* Fe0.68Ta0.16P0.09Cu0.07 glass: r2SCAN (remark: a learned potential made the glass; some cells are partly ordered) phonon entropy S_ph (T = 300 K) 3.76 k_B per atom, E_ZPE 35.4 meV/atom
* rhombohedral Ba2NiLi in R3m: PBEsol+DMFT linear specific heat coefficient γ 17.956 mJ/(mol K²)
* tetragonal Ti5Co4Cu in P4/mmm: r2SCAN energy above the ground-state hull 22 meV/atom, cohesive energy per atom 4.95 eV/atom, density of states at the Fermi level 0.61 per eV per atom, bare Sommerfeld coefficient 14.5 mJ/(mol K²), crystal density 6.60 g/cm^3
* tetragonal Ti4Ta4SeS3 in I4mm: PBEsol+DMFT linear specific heat coefficient γ 16.90 mJ/(mol K²)
* hexagonal Zr5MoN6 in P-6m2: PBEsol+DMFT linear specific heat coefficient γ 13.82 mJ/(mol K²)
* tetragonal EuMnNH2 in P4/mmm: r2SCAN energy above the ground-state hull 0.0 meV/atom, cohesive energy per atom 3.67 eV/atom, density of states at the Fermi level 0.44 per eV per atom, bare Sommerfeld coefficient 5.15 mJ/(mol K²), crystal density 7.25 g/cm^3
* MgHfB4 in Immm: r2SCAN energy above the ground-state hull 55 meV/atom, cohesive energy per atom 6.04 eV/atom, density of states at the Fermi level 0.19 per eV per atom, bare Sommerfeld coefficient 2.76 mJ/(mol K²), crystal density 6.96 g/cm^3, ΔH_f (incl. SOC) -0.571 eV/atom
* orthorhombic YGe2 in Cmcm: r2SCAN energy above the ground-state hull 33 meV/atom, cohesive energy per atom 4.61 eV/atom, density of states at the Fermi level 0.43 per eV per atom, bare Sommerfeld coefficient 3.00 mJ/(mol K²), crystal density 6.03 g/cm^3
* CrVO4-type VPO4: r2SCAN+U vibrational entropy S_vib at T = 50 K 2.4 J/(mol K), vibrational entropy S_vib at T = 100 K 13.8 J/(mol K), vibrational entropy S_vib at T = 200 K 48.0 J/(mol K), vibrational entropy S_vib at T = 298 K 81.0 J/(mol K), vibrational entropy S_vib at T = 600 K 160.2 J/(mol K), vibrational entropy S_vib at T = 1000 K 229.8 J/(mol K)
* MgAu5Zn2 in Fmm2: r2SCAN energy above the ground-state hull 56 meV/atom, cohesive energy per atom 2.99 eV/atom, density of states at the Fermi level 0.28 per eV per atom, bare Sommerfeld coefficient 5.28 mJ/(mol K²), crystal density 14.26 g/cm^3, ΔH_f (incl. SOC) -0.275 eV/atom
* ZnGa4Al4 in I4/mmm: r2SCAN energy above the ground-state hull 96 meV/atom, cohesive energy per atom 2.93 eV/atom, density of states at the Fermi level 0.37 per eV per atom, bare Sommerfeld coefficient 7.83 mJ/(mol K²), crystal density 5.07 g/cm^3
* monoclinic Li3Y2PaS6 in C2/m: r2SCAN energy above the ground-state hull 48 meV/atom, cohesive energy per atom 5.04 eV/atom, density of states at the Fermi level 0.42 per eV per atom, bare Sommerfeld coefficient 11.9 mJ/(mol K²), crystal density 4.21 g/cm^3, ΔH_f (incl. SOC) -1.952 eV/atom